Calculated properties

| crystal | space group | functional | calculated least direct gap [eV] |
|---|---|---|---|
| CsCoAsCl6 | No. 5 | HSE06 | 3.73 |
| LiAl5As4Se2 | No. 26 | r2SCAN+rVV10 | 2.27 |